First-principles data

With DFT (r2SCAN), we obtain for Ba2Ni5Ga4 (#69) a μ_0M_s of 0.033 T and a spin polarization at the Fermi level of -10 %.
With DFT (r2SCAN), we obtain for Ti4C2BiSb (#187) a real part of the dielectric function at 633 nm of -4.4 and an Im(ε) at 633 nm of 19.